Compound	Space group	Functional	Theoretical band gap [eV]
Ag₂NCl₃	C2/m	hybrid DFT (HSE06)	0.44